niobium oxytrifluoride (P212121, orthorhombic) by r2SCAN meta-GGA -> Fröhlich coupling constant α for holes 7.19, mean longitudinal optical phonon energy 66 meV
lanthanum beryllium indium sulfide (La3BeInS7) (P63, hexagonal) by r2SCAN meta-GGA -> Fröhlich coupling constant α for holes 2.16, binding energy of the hole polaron 76 meV, mean longitudinal optical phonon energy 34 meV
ilmenite-type TiSnO3 by r2SCAN+rVV10 and r2SCAN -> Fröhlich coupling constant α for holes 1.19, binding energy of the hole polaron 87 meV, hole polaron effective mass 0.55 m_e, mean longitudinal optical phonon energy 73 meV
ferroelectric strontium bismuth niobate by r2SCAN meta-GGA -> Fröhlich coupling constant α for holes 4.59, binding energy of the hole polaron 305 meV
monoclinic lithium boron nitride by r2SCAN meta-GGA -> Fröhlich coupling constant α for holes 4.41, binding energy of the hole polaron 321 meV, mean longitudinal optical phonon energy 68 meV
zirconium selenite (P21/c, monoclinic) by r2SCAN meta-GGA -> Fröhlich coupling constant α for holes 5.51, mean longitudinal optical phonon energy 57 meV
Mg5Se4S (Immm, orthorhombic) by r2SCAN meta-GGA -> Fröhlich coupling constant α for holes 2.09, binding energy of the hole polaron 86 meV, hole polaron effective mass 1.1 m_e, mean longitudinal optical phonon energy 40 meV
hafnium ruthenium antimonide (Hf2Ru3Sb2) (R3m, rhombohedral) by r2SCAN meta-GGA -> Fröhlich coupling constant α for holes 0.255, binding energy of the hole polaron 7.9 meV, hole polaron effective mass 0.42 m_e, mean longitudinal optical phonon energy 31 meV
Ba2Mg(BO3)2 (R-3m, rhombohedral) by r2SCAN meta-GGA -> Fröhlich coupling constant α for holes 4.74, binding energy of the hole polaron 266 meV, mean longitudinal optical phonon energy 54 meV